DFT results

Task: estimate the hybrid DFT (HSE06) result for BiCu3Mn4O12 [Im-3].
Answer: calculated spin-resolved band gap (one channel) 3.32 eV

Q: What does hybrid DFT (HSE06) give for Cs6NbF12 [R-3]?
A: The calculated spin-resolved band gap (one channel) is 5.14 eV.